DFT results

r²SCAN+U+rVV10 gives K$_{2}$CoBr$_{2}$Cl$_{4}$ (C2/m, no. 12) a lightness in the CIE L*a*b* color space of 34, a color coordinate a* of 1, a color parameter b* of -21 and a CIE 1976 a,b chroma of 21.